First-principles data

Crystal & Symmetry & Theory & Result \\
\hline
Ag2In2GeS6 & Cc & r2SCAN+rVV10 & unit cell volume (Z = 4) 1006 Å³; volume per atom 22.86 Å³ \\
Ca2HfZrSbP3 & Pm & SCAN+rVV10 & cell volume 179.6 Å³; number of formula units Z 1; volume per atom 22.45 Å³ \\
Nb$_2$O$_2$IBr$_3$ & P1 & rVV10 & unit cell volume 194.5 Å³; number of atoms in the cell 8; volume per atom 24.31 Å³ \\
Al$_6$WTa & P4/mmm & EAM (force field) & unit-cell volume (8 atoms) 134.2 Å³ \\
NiMoAs & P-62m & DFT (PBEsol) & cell volume V 118.5 Å³; number of atoms in the cell 9 \\
Nb$_4$KO$_5$F & P4/mmm & r2SCAN meta-GGA & unit cell volume (Z = 1) 145.2 Å³ \\
BiTeI & Pnma & r2SCAN+rVV10 & volume of the unit cell (Z = 4) 448.0 Å³; volume per atom 37.33 Å³ \\
AgMgAsO$_4$ & Cmcm & vdW-DF-cx & unit cell volume (28 atoms) 342.4 Å³ \\
YLa$_2$Ba$_3$Te$_6$ & C2/m & r2SCAN+rVV10 & conventional cell volume 880.8 Å³; number of atoms in the cell 24; volume per atom 36.70 Å³ \\
SnGeSi$_4$ & P3m1 & HSE06 hybrid DFT & unit cell volume 273.0 Å³; number of atoms in the cell 12; volume per atom 22.75 Å³ \\
graphite (C) & P6$_3$/mmc & r2SCAN+rVV10 & conventional cell volume (4 atoms) 34.96 Å³ \\
Cu$_3$Sr$_2$O$_5$ & Immm & r2SCAN meta-GGA & conventional cell volume (Z = 2) 248.6 Å³ \\
Zn$_2$NiRh & P4/mmm & DFT (PBEsol) & unit cell volume 49.54 Å³; number of formula units Z 1 \\
NiSc$_4$Si$_5$ & Pmmn & DFT (PBE) & cell volume V 338.6 Å³; number of formula units Z 2 \\
GaN & R3m & DFT (PBEsol) & volume of the unit cell (hexagonal axes, 30 atoms) 341.2 Å³; volume per atom 11.37 Å³ \\
Bi$_2$SnCd & Fm-3m & r2SCAN meta-GGA & cell volume 459.1 Å³; number of atoms in the cell 16 \\
Cu$_2$HfSc$_3$ & P4/mmm & r2SCAN meta-GGA & unit-cell volume 114.1 Å³; number of formula units Z 1; volume per atom 19.02 Å³ \\
Mo2S3Se & P21/m & PET-MAD-S 1.6+D3(BJ) (machine-learned potential) & unit cell volume 222.6 Å³; number of atoms in the cell 12 \\
TaBa$_2$P$_3$ & Cmcm & r2SCAN meta-GGA & cell volume 654.7 Å³; number of formula units Z 4; volume per atom 27.28 Å³ \\
Bi$_2$AsSe & C2/m & r2SCAN meta-GGA & unit cell volume 220.4 Å³; number of formula units Z 2 \\
AuScHg & P-62m & DFT (PBEsol) & volume of the unit cell 175.8 Å³; number of atoms in the cell 9 \\
C15 Mo$_2$Zr & Fd-3m & MACE-MPA-0 (machine-learned potential) & volume of the unit cell (24 atoms) 439.9 Å³ \\
Tl$_3$PS$_4$ & Pnma & vdW-DF3-opt2 & unit cell volume (32 atoms) 852.5 Å³; volume per atom 26.64 Å³ \\
GaIn$_3$N$_4$ & R3m & DFT (PBEsol) & unit cell volume (hexagonal axes) 347.0 Å³; number of atoms in the cell 24; volume per atom 14.46 Å³ \\